DFT results

When tetragonal Ta$_{2}$IrAlO$_{8}$ (P$\bar{4}$2$_{1}$m) is calculated with HSE, the volume of the conventional unit cell is 257.3 Å³ and the number of formula units Z is 2.
We ran r²SCAN on tetragonal Cu$_{2}$ScYO$_{2}$Se$_{2}$ (P4mm) and found that its volume of the conventional unit cell (8 atoms) is 125.0 Å³.
When tetragonal Ga$_{2}$NiCuZr$_{8}$ (P422) is calculated with r²SCAN, the volume of the conventional unit cell is 234.9 Å³ and the number of formula units Z is 1.
When SnZnTe2 (R-3m) is calculated with GGA-PBEsol, the volume of the conventional unit cell (hexagonal axes) is 317.7 Å³, the number of atoms in the cell is 12 and the volume per atom is 26.48 Å³.
We ran r²SCAN on orthorhombic Ru$_{2}$La$_{2}$Ge (Immm) and found that its volume of the conventional unit cell (10 atoms) is 217.3 Å³.
When rhombohedral Sn$_{3}$Ni$_{2}$ (R$\bar{3}$c) is calculated with LDA, the volume of the conventional unit cell (hexagonal axes) is 557.0 Å³ and the number of atoms in the cell is 30.
We ran OFR2 on tetragonal AlGa$_{3}$La (I4mm) and found that its volume of the conventional unit cell (Z = 2) is 202.1 Å³.
When trigonal Hf$_{13}$Lu$_{3}$AsTe$_{31}$ (P3m1) is calculated with r²SCAN, the volume of the conventional unit cell (Z = 1) is 1548 Å³ and the volume per atom is 32.25 Å³.